Computed values

According to PBEsol+DMFT, cubic Zn6FePtBa2 (Fm-3m, No. 225) (under 8 GPa pressure) has a largest paramagnetic-state d-shell local moment at long times of 0.179 μB, a max. instantaneous d moment of 1.607 μB and an effective mass enhancement of 1.101.